First-principles data

Heusler ScPd2Sn (Fm-3m); AM05; N(E) within ~0.4 eV of EF 0.489 states/eV per atom
RhZn2Al6 (P31m), neutral Al vacancy (4-fold site), 27-atom cell; r2SCAN+D3(BJ); N(E) within ~0.4 eV of EF 0.352 states/eV per atom